Computed values

| formula | space group | system | method | remark | result |
|---|---|---|---|---|---|
| Co2Ge3TaO12 | Cmm2 | - | r²SCAN+U | - | density 6.82 g/cm³; energy above competing phases 76 meV/atom |
| rhombohedral Na2Li2SrP2(11-20) | #166 | 4.4 Å thick | rev-vdW-DF2 | - | surface ionization energy 3.1 eV |
| triclinic Co3OF5 | #2 | - | r²SCAN+U | - | energy above hull 49 meV/atom; density 4.71 g/cm³ |
| cubic ordered Mg0.75Hg0.25S | #215 | - | r²SCAN | - | mean electron mass 0.23 electron masses |
| Pm3Sm5N8 | R-3m | - | r²SCAN | 4f levels left out | computed band gap 0.2 eV |
| Pb3CdSeTe3 | Amm2 | (010) surface, 17.6 Å film | HISS | - | computed smallest direct gap 1.336 eV |
| monoclinic Ag2Au8Sn | #12 | - | r²SCAN | - | electrons per atom (filled shells, Ag 4d) 9.9; band centre from the Fermi level (filled shells, Ag 4d) -4.56 eV; electrons per atom (filled shells, Au 5d) 9.8; band centre from the Fermi level (filled shells, Au 5d) -4.45 eV; electrons per atom (filled shells, Sn 5s) 1.7; band centre from the Fermi level (filled shells, Sn 5s) -7.37 eV |
| monoclinic LiHo3Ge2O8F2 | #15 | - | r²SCAN | - | shear modulus 67.0 GPa; Young's modulus 167 GPa; Poisson ratio 0.25; density 6.97 g/cm³; hydrostatic bulk modulus 109 GPa; universal anisotropy index 0.09 |